We ran DFT-HSE06 on C on P's site next to Sn on In's site in zinc-blende InP (F-43m) (remark: shallow levels aren't counted) and found that its energetically favoured charge state throughout the gap is 0 e.
We ran DFT-HSE06 on Si on Ga's site next to Sn on In's site in CuAu-I ordered InGaAs2 (P-4m2) (an ordered alloy) (remark: shallow levels aren't counted) and found that its energetically favoured charge state throughout the gap is 2 e.